{"compound": "Cd2Sn3O8", "space_group": "C2/m", "system": "119Sn Mössbauer spectrum", "method": "DFT (r2SCAN)", "average Mössbauer isomer shift (IS) referenced to CaSnO3 or SnO2 [mm/s]": 0.23}
{"compound": "La5Sn2N2", "space_group": "P4/mmm, tetragonal", "system": "119Sn Mössbauer parameters", "method": "r2SCAN+rVV10", "average Mössbauer isomer shift (IS) referenced to CaSnO3 or SnO2 [mm/s]": 1.83}
{"compound": "Sc3CoSn2", "space_group": "Pnma, orthorhombic", "system": "119Sn Mössbauer parameters", "method": "DFT (r2SCAN)", "average Mössbauer isomer shift (IS) referenced to CaSnO3 or SnO2 [mm/s]": 1.71}
{"compound": "Ba2Pt4Sn3As", "space_group": "P-4m2, tetragonal", "system": "119Sn Mössbauer parameters", "method": "DFT (r2SCAN)", "average Mössbauer isomer shift (IS) referenced to CaSnO3 or SnO2 [mm/s]": 1.85}
{"compound": "Sn4BiSb5", "space_group": "I4/mmm, tetragonal", "system": "119Sn Mössbauer parameters", "method": "r2SCAN+rVV10", "average Mössbauer isomer shift (IS) referenced to CaSnO3 or SnO2 [mm/s]": 2.53}
{"compound": "Ca2Pt3Sn5", "space_group": "Cmc21, orthorhombic", "system": "119Sn Mössbauer parameters", "method": "DFT (r2SCAN)", "average Mössbauer isomer shift (IS) referenced to CaSnO3 or SnO2 [mm/s]": 1.94}
{"compound": "HgSn3SbAs", "space_group": "P21/m, monoclinic", "system": "119Sn Mössbauer parameters", "method": "r2SCAN+rVV10", "average Mössbauer isomer shift (IS) referenced to CaSnO3 or SnO2 [mm/s]": 2.65}
{"compound": "RbSnS4", "space_group": "P21/c, monoclinic", "system": "119Sn Mössbauer parameters", "method": "r2SCAN+rVV10", "average Mössbauer isomer shift (IS) referenced to CaSnO3 or SnO2 [mm/s]": 1.27}
{"compound": "Ca2MgPt4Sn3", "space_group": "P-4m2, tetragonal", "system": "119Sn Mössbauer parameters", "method": "DFT (r2SCAN)", "average Mössbauer isomer shift (IS) referenced to CaSnO3 or SnO2 [mm/s]": 1.60}
{"compound": "TaNbRh2Sn2", "space_group": "Pm, monoclinic", "system": "119Sn Mössbauer parameters", "method": "DFT (r2SCAN)", "average Mössbauer isomer shift (IS) referenced to CaSnO3 or SnO2 [mm/s]": 1.43}
{"compound": "BiSnSe", "space_group": "R3m, rhombohedral", "system": "119Sn Mössbauer parameters", "method": "r2SCAN+rVV10", "average Mössbauer isomer shift (IS) referenced to CaSnO3 or SnO2 [mm/s]": 3.40}
{"compound": "BaMgSn3", "space_group": "I-4m2, tetragonal", "system": "119Sn Mössbauer parameters", "method": "DFT (r2SCAN)", "average Mössbauer isomer shift (IS) referenced to CaSnO3 or SnO2 [mm/s]": 2.38}
{"compound": "Y2Sn5", "space_group": "Pmmn, orthorhombic", "system": "119Sn Mössbauer parameters", "method": "DFT (r2SCAN)", "average Mössbauer isomer shift (IS) referenced to CaSnO3 or SnO2 [mm/s]": 2.18}
{"compound": "Sr3Ni4Sn4", "space_group": "Immm, orthorhombic", "system": "119Sn Mössbauer parameters", "method": "DFT (r2SCAN)", "average Mössbauer isomer shift (IS) referenced to CaSnO3 or SnO2 [mm/s]": 1.85}
{"compound": "Li4Mn3Ti3Sn2O16", "space_group": "Cm", "system": "119Sn Mössbauer spectrum", "method": "DFT (r2SCAN)", "average Mössbauer isomer shift (IS) referenced to CaSnO3 or SnO2 [mm/s]": 0.19}
{"compound": "Sr3Pd4Sn4", "space_group": "C2/m, monoclinic", "system": "119Sn Mössbauer parameters", "method": "DFT (r2SCAN)", "average Mössbauer isomer shift (IS) referenced to CaSnO3 or SnO2 [mm/s]": 1.87}